Sr3In8 (space group Immm, #71)
functional: DFT-r2SCAN
partial DOS of Sr 4d states at EF per eV and Sr atom: 0.39
partial DOS of In 5s states at EF per eV and In atom: 0.041
partial DOS of In 5p states at EF per eV and In atom: 0.30

TiNbCu4 (space group Immm, #71)
functional: DFT-r2SCAN
partial DOS of Ti 3d states at EF per eV and Ti atom: 0.86
partial DOS of Nb 4d states at EF per eV and Nb atom: 0.81
partial DOS of Cu 3d states at EF per eV and Cu atom: 0.085

Mg2In8Ga (space group P4/mmm, #123)
functional: DFT-r2SCAN
partial DOS of In 5s states at EF per eV and In atom: 0.13
partial DOS of In 5p states at EF per eV and In atom: 0.29
partial DOS of Ga 4s states at EF per eV and Ga atom: 0.13
partial DOS of Ga 4p states at EF per eV and Ga atom: 0.22

BaSr2PtO6 (space group P21/c, #14)
functional: DFT-r2SCAN
partial DOS of Ba 5d states at EF per eV and Ba atom: 0.096
partial DOS of Sr 4d states at EF per eV and Sr atom: 0.084
partial DOS of Pt 5d states at EF per eV and Pt atom: 1.60
partial DOS of O 2p states at EF per eV and O atom: 0.43